Computed values

ScBiV$_2$O$_8$ (I$\bar{4}$m2, No. 119); SG4; cell volume: 311.3 Å³; number of formula units Z: 2